First-principles data

crystal, symmetry, functional, computed full band gap of the gapped spin channel [eV]
Ba6Co2ON6, R-3, r2SCAN, 1.79
Rb2CdZn3F12 (rubidium cadmium zinc fluoride), R-3m, r2SCAN, 5.43
CrK2PN4, I-4, r2SCAN, 1.97
RbCu3F6 (rubidium copper fluoride), C2, r2SCAN, 2.78